the strontium lanthanum tungsten nitride Sr₃LaWN₅ (space group P2₁/c) was studied in r2SCAN, where its energy of formation equals -1.21 eV per atom. Within r2SCAN, NbCrPd14 (space group P4/mmm) is found to have an energy of formation of -0.19 eV per atom. Sc₂SbTe (space group P4/mmm) was studied in PBEsol, where its energy of formation equals -1.11 eV per atom. the potassium zinc vanadium oxide K₂ZnV₂O₇ (space group P4₂/mnm) was studied in r2SCAN+rVV10, where its energy of formation equals -2.44 eV per atom.